Computed values

Formula & Symmetry & Method & Result \\
\hline
SnMo6Te6 & C2/m & r²SCAN+rVV10 & D(E$_{F}$) with spin-orbit interaction 0.13 per eV per atom \\
Ni3AuSi6 & R-3m & r2SCAN & D(E$_{F}$) with spin-orbit interaction 0.15 per eV per atom \\
YPt$_{4}$CuGa$_{2}$ & No. 166 & r2SCAN & D(E$_{F}$) with spin-orbit interaction 0.33 per eV per atom \\
Sc$_{4}$SnC$_{2}$As & No. 187 & r2SCAN & D(E$_{F}$) with spin-orbit interaction 0.20 per eV per atom \\
Ba$_{3}$Ni$_{2}$Sn$_{7}$ & No. 65 & r2SCAN & D(E$_{F}$) with spin-orbit interaction 0.59 per eV per atom \\
Hf$_{2}$NbPd$_{9}$ & No. 123 & r2SCAN & D(E$_{F}$) with spin-orbit interaction 0.40 per eV per atom \\
Sc$_{5}$Ir$_{3}$ & No. 12 & r2SCAN & D(E$_{F}$) with spin-orbit interaction 0.66 per eV per atom; E$_{coh}$ with spin-orbit coupling 5.78 eV atom⁻¹ \\
Pt$_{5}$Au$_{3}$ & No. 65 & r2SCAN & D(E$_{F}$) with spin-orbit interaction 0.86 per eV per atom \\
UAs & No. 166 & r2SCAN & D(E$_{F}$) with spin-orbit interaction 0.77 per eV per atom \\
ThMn$_{4}$Al$_{8}$ & No. 139 & r2SCAN & D(E$_{F}$) with spin-orbit interaction 0.45 per eV per atom \\
La4SiTe3 & P2/c & r²SCAN+rVV10 & D(E$_{F}$) with spin-orbit interaction 0.43 per eV per atom \\
La$_{2}$Ru$_{4}$IrB$_{4}$ & No. 69 & r2SCAN & D(E$_{F}$) with spin-orbit interaction 0.60 per eV per atom; E$_{coh}$ with spin-orbit coupling 6.33 eV atom⁻¹ \\
Y$_{3}$Pt$_{4}$Si$_{2}$ & No. 12 & r2SCAN & D(E$_{F}$) with spin-orbit interaction 0.43 per eV per atom; E$_{coh}$ with spin-orbit coupling 5.94 eV atom⁻¹ \\
MgHfP2 & R-3m & r2SCAN & D(E$_{F}$) with spin-orbit interaction 0.13 per eV per atom; E$_{coh}$ with spin-orbit coupling 4.68 eV atom⁻¹ \\
Nb2BSb & P63/mmc & r2SCAN & D(E$_{F}$) with spin-orbit interaction 0.32 per eV per atom \\
BaNi$_{2}$Sn & No. 166 & r2SCAN & D(E$_{F}$) with spin-orbit interaction 0.76 per eV per atom \\
SrPt2As2 & P21/c & r2SCAN & D(E$_{F}$) with spin-orbit interaction 0.54 per eV per atom \\
HfZr$_{2}$Ni$_{4}$Si$_{4}$ & No. 71 & r2SCAN & D(E$_{F}$) with spin-orbit interaction 0.24 per eV per atom; E$_{coh}$ with spin-orbit coupling 5.80 eV atom⁻¹ \\
NbRhPdAu & No. 119 & r2SCAN & D(E$_{F}$) with spin-orbit interaction 0.42 per eV per atom \\
Ca$_{3}$Pt$_{2}$Zn & No. 62 & r2SCAN & D(E$_{F}$) with spin-orbit interaction 0.38 per eV per atom; E$_{coh}$ with spin-orbit coupling 3.78 eV atom⁻¹ \\
Pd4Sn & Fdd2 & r2SCAN & D(E$_{F}$) with spin-orbit interaction 0.46 per eV per atom \\
Ag3IrCl6F2 & C2/m, monoclinic & r2SCAN & D(E$_{F}$) with spin-orbit interaction 0.59 per eV per atom \\
Hf$_{2}$VAl & No. 123 & r2SCAN & D(E$_{F}$) with spin-orbit interaction 0.49 per eV per atom; E$_{coh}$ with spin-orbit coupling 5.31 eV atom⁻¹ \\
PdPtAuTe4 & Imma & r²SCAN+rVV10 & D(E$_{F}$) with spin-orbit interaction 0.36 per eV per atom \\